Calculations on the ZnSe(110) [F-43m]/InF3(01-12) [R-3c] heterointerface with r2SCAN+rVV10 with HSE06 band edges yield a valence offset (film less substrate) of 4.64 eV and a conduction offset (film less substrate) of 0.54 eV.
With r2SCAN+rVV10 with HSE06 band edges, we obtain for Fm-3m LuN(100) on P4/nmm SrTiN2(001) a valence offset (film less substrate) of 0.11 eV and a conduction offset (film less substrate) of -0.74 eV.
Calculations on the NaCl(110) [Fm-3m]/Na2PtO2(001) [Immm] heterointerface with r2SCAN+rVV10 with HSE06 band edges yield a valence offset (film less substrate) of -3.47 eV and a conduction offset (film less substrate) of 0.0282 eV.
Calculations on R-3m CdCl2(0001) on P63/mmc InGaO3(0001) with r2SCAN+rVV10 with HSE06 band edges yield a valence offset (film less substrate) of -0.916 eV and a conduction offset (film less substrate) of 0.649 eV.
With r2SCAN+rVV10 with HSE06 band edges, we obtain for the SrZrO3(100) [Pm-3m]/AlP(110) [F-43m] heterointerface a valence offset (film less substrate) of -1.89 eV and a conduction offset (film less substrate) of 0.69 eV.
Calculations on the AgAlTe2(110) [I-42d]/SiC(110) [F-43m] heterointerface with r2SCAN+rVV10 with HSE06 band edges yield a valence offset (film less substrate) of 0.85 eV and a conduction offset (film less substrate) of 0.59 eV.
Calculations on the AgCd2GaS4(110) [Pmn21]/ZnO(10-10) [P63mc] heterointerface with r2SCAN+rVV10 with HSE06 band edges yield a valence offset (film less substrate) of 0.87 eV and a conduction offset (film less substrate) of 0.57 eV.
With r2SCAN+rVV10 with HSE06 band edges, we obtain for the Ag2ZnSiS4(010) [Pc]/SrTa4O11(10-12) [P6322] heterointerface a valence offset (film less substrate) of 2.19 eV and a conduction offset (film less substrate) of 0.26 eV.
With r2SCAN+rVV10 with HSE06 band edges, we obtain for the Lu2O3(100) [Ia-3]/GaN(100) [F-43m] heterointerface a valence offset (film less substrate) of -1.75 eV and a conduction offset (film less substrate) of 0.96 eV.
Calculations on P4/nmm ThOTe(001) on P-4m2 Ga2AsP(100) [zincblende (110)] with r2SCAN+rVV10 with HSE06 band edges yield a valence offset (film less substrate) of -0.03 eV and a conduction offset (film less substrate) of -1.24 eV.
With r2SCAN+rVV10 with HSE06 band edges, we obtain for the CaSO4(100) [Cmcm]/CuBSe2(101) [I-42d] heterointerface a valence offset (film less substrate) of -4.10 eV and a conduction offset (film less substrate) of 1.77 eV.
With r2SCAN+rVV10 with HSE06 band edges, we obtain for P3121 BeF2(10-10) on P2/c ScTaO4(010) a valence offset (film less substrate) of -2.36 eV and a conduction offset (film less substrate) of 2.92 eV.
Calculations on the XeF4(10-2) [P21/c]/GaN(110) [F-43m] heterointerface with r2SCAN+rVV10 with HSE06 band edges yield a valence offset (film less substrate) of -1.11 eV and a conduction offset (film less substrate) of 0.54 eV.
Calculations on Pmc21 AlGaN2(110) [wurtzite (10-10)] on P-3m1 HfS2(0001) with r2SCAN+rVV10 with HSE06 band edges yield a valence offset (film less substrate) of 0.32 eV and a conduction offset (film less substrate) of 2.86 eV.
With r2SCAN+rVV10 with HSE06 band edges, we obtain for the InN(10-10) [P63mc]/Pb3O4(110) [Pbam] heterointerface a valence offset (film less substrate) of 0.11 eV and a conduction offset (film less substrate) of -0.94 eV.
With r2SCAN+rVV10, we obtain for I-42d CdSnP2(100) on P-4m2 AlInP2(001) [zincblende (100)], fit 4 (remark: not checked against measurements) a valence offset (film less substrate) of 0.25 eV and a conduction offset (film less substrate) of -0.72 eV.
With r2SCAN+rVV10 with HSE06 band edges, we obtain for the KCl(110) [Fm-3m]/CaF2(110) [Fm-3m] heterointerface a valence offset (film less substrate) of 2.18 eV and a conduction offset (film less substrate) of -0.720 eV.
With r2SCAN+rVV10 with HSE06 band edges, we obtain for I-42d CuInSe2(110) on F-43m CuI(110) (remark: not checked against measurements) a valence offset (film less substrate) of 0.05 eV and a conduction offset (film less substrate) of -1.76 eV.
Calculations on the Rb2S(110) [Fm-3m]/As2Se3(010) [P21/c] heterointerface with r2SCAN+rVV10 with HSE06 band edges yield a valence offset (film less substrate) of -0.240 eV and a conduction offset (film less substrate) of 0.755 eV.
Calculations on the Si(110) [Fd-3m]/Bi2Sn2O7(110) [Fd-3m] heterointerface with r2SCAN+rVV10 with HSE06 band edges yield a valence offset (film less substrate) of 2.13 eV.
Calculations on the BaTi2O5(10-1) [C2]/KMgF3(110) [Pm-3m] heterointerface with r2SCAN+rVV10 with HSE06 band edges yield a valence offset (film less substrate) of 3.35 eV and a conduction offset (film less substrate) of -2.88 eV.
Calculations on the InP(110) [F-43m]/BiScO3(010) [Cc] heterointerface with r2SCAN+rVV10 with HSE06 band edges yield a valence offset (film less substrate) of 1.56 eV and a conduction offset (film less substrate) of -0.640 eV.
With r2SCAN+rVV10 with HSE06 band edges, we obtain for the ThSe2(001) [Pnma]/BN(0001) [P63/mmc] heterointerface a valence offset (film less substrate) of 2.51 eV and a conduction offset (film less substrate) of -1.95 eV.
With HSE06, we obtain for the Ge(100) [Fd-3m]/MgGeP2(001) [I-42d] heterointerface (remark: this method missed its lab check) a valence offset (film less substrate) of 1.22 eV and a conduction offset (film less substrate) of -0.15 eV.
Calculations on R-3c Ga2O3(10-11) on C2/c MgGeO3(110) with r2SCAN+rVV10 with HSE06 band edges yield a valence offset (film less substrate) of -0.15 eV and a conduction offset (film less substrate) of -0.11 eV.
With r2SCAN+rVV10 with HSE06 band edges, we obtain for the MgSb2O6(100) [P42/mnm]/MgF2(100) [P42/mnm] heterointerface a valence offset (film less substrate) of 2.51 eV and a conduction offset (film less substrate) of -3.85 eV.
With r2SCAN+rVV10 with HSE06 band edges, we obtain for the SnO(001) [P4/nmm]/Si3Ge(110) [P-4m2] [diamond structure (100)] heterointerface a valence offset (film less substrate) of 0.08 eV and a conduction offset (film less substrate) of -0.50 eV.
With r2SCAN+rVV10 with HSE06 band edges, we obtain for the CsPbBr3(010) [Pnma]/CdSnP2(100) [I-42d] heterointerface a valence offset (film less substrate) of -0.348 eV and a conduction offset (film less substrate) of 0.120 eV.
With r2SCAN+rVV10 with HSE06 band edges, we obtain for the SiSe2(010) [Ibam]/KMnF3(100) [Pm-3m] heterointerface a valence offset (film less substrate) of -1.09 eV and a conduction offset (film less substrate) of -3.51 eV.
Calculations on the Gd3BiO3(20-1) [C2/m]/ThCu2P2(0001) [P-3m1] heterointerface with r2SCAN+rVV10 with HSE06 band edges (remark: 4f levels left out) yield a valence offset (film less substrate) of 0.92 eV and a conduction offset (film less substrate) of 1.19 eV.
Calculations on the Ag2BaS2(0001) [P-3m1]/WSe2(0001) [P63/mmc] heterointerface with r2SCAN+rVV10 with HSE06 band edges yield a valence offset (film less substrate) of -0.0908 eV and a conduction offset (film less substrate) of 0.480 eV.
Calculations on the ZnSnP2(101) [I-42d]/ZnSiAs2(101) [I-42d] heterointerface, lattice match 2 with HSE06 (remark: not checked against measurements) yield a valence offset (film less substrate) of -0.20 eV and a conduction offset (film less substrate) of -0.17 eV.